Computed values

Cu9Ga13S24 [P-4] was studied in derived from a calculation of effective masses (r²SCAN on HSE06+D3's structure, without spin-orbit coupling), where its r2SCAN-calculated average conduction-band effective mass parallel to the layers equals 0.22 m₀.